First-principles data

Pd₂SrSi₂ [I4/mmm]; DFT (r2SCAN); electric field gradient Vzz at Sr -1.43 ×10²¹ V/m²; η of the EFG at Sr 0.00; magnitude of e²qQ/h at the Sr site 10.6 MHz; highest Sr NQR frequency 1.76 MHz; electric field gradient Vzz at Si 1.65 ×10²¹ V/m²; η of the EFG at Si 0.00